Simulation summary

r²SCAN+rVV10 run on cesium americium iodide CsAmI3 [Cmcm, #63] finished: hole mass (along a) = 2.7 m_e, hole mass (along c) = 4.7 m_e, hole mass (along b) = 27 m_e